Calculated properties

La2Ag5Zn5 (Pmmm) was studied in DFT (r2SCAN), where its imaginary part of the interband dielectric function at 3 eV equals 6.0 and its imaginary part of the interband dielectric function at 5 eV equals 6.8.